DFT results

r2SCAN+U gives Mg2Mn2Ta2O9 (P-3c1) a net magnetic moment μ of 0.0 μB/atom.

r2SCAN shifted to the HSE06 gap predicts that SrCa2IrO6 (P2_1/c) has a zero-frequency electronic refractive index of 2.28, a high-frequency dielectric constant of 5.19, a refractive index at a wavelength of 589 nm of 2.63, an optical birefringence (λ → ∞) of 0.119, an optical birefringence at 589 nm of 0.319 and an E_onset (direct absorption, α = 1/μm) of 2.31 eV.

r2SCAN meta-GGA gives the (0001) surface of Sr2NBr (R-3m) (ending in half a plane of Br over Sr) an energy of the lowest unoccupied surface state below the CBM of 0.36 eV and an average surface stress (f_xx + f_yy)/2 (positive in tension) of 0.1 N/m.

r2SCAN meta-GGA gives Ba2VO2F5 (P-1) a mean Ba Bader volume of 23.8 Å3, a mean V Bader volume of 6.6 Å3, a mean O Bader volume of 16.7 Å3 and a mean F Bader volume of 14.5 Å3.

r2SCAN meta-GGA predicts that Sc3As (Cmcm) has an average Sc Bader charge of 0.78 e and an average As Bader charge of -2.34 e.

r2SCAN+DMFT at 600 K, paramagnetic, with an assumed rate for phonons gives AgNi2PdO4 (C2/m) (double counting: following, bands: r2scan, kelvin: 600) a DMFT-calculated specific electrical resistance at 600 K of 123 μΩ-cm.

r2SCAN+rVV10 gives K2Li2ThTe4 (C2/m) an E_hull of 3 meV atom⁻¹, an E_coh of 3.75 eV atom⁻¹, a mass per unit volume of 4.72 g/cm^3 and an energy of formation including the spin-orbit interaction of -1.366 eV atom⁻¹.

r2SCAN+rVV10 with HSE06 band edges predicts that the Pb(111)/Li2O(111) interface (remark: this method failed a lab check: a barrier's change between two metals on one substrate) has an n-type barrier height of 4.70 eV and a p-type barrier height of 1.97 eV.

r2SCAN meta-GGA gives Co2Ni2Ir5 (C2/m) an average Co Bader charge of 0.43 e, an average Ni Bader charge of 0.20 e and an average Ir Bader charge of -0.25 e.

HISS+SOC gives AlZr3 (P-6m2) (on the lattice of MgZr3) a calculated E_g of 0.0 eV. When unstrained AlZr3 (Pm-3m) is measured, the band gap is 0 eV (a metal, no gap).

r2SCAN meta-GGA predicts that AgCoS2 (P6_3/mmc) has a number of 4d electrons per silver atom in filled states of 9.8, an occupied Ag 4d band centre relative to the VBM of -4.16 eV, a number of 3d electrons per cobalt atom in filled states of 7.6, an occupied Co 3d band centre relative to the VBM of -1.81 eV, a number of 3p electrons per sulfur atom in filled states of 4.6 and an occupied S 3p band centre relative to the VBM of -3.83 eV.

r2SCAN+rVV10 predicts that HgS (I-43m) has a single-crystal elastic constant C11 of 50.2 GPa, a single-crystal elastic constant C12 of 45.1 GPa and a single-crystal elastic constant C44 of 14.7 GPa.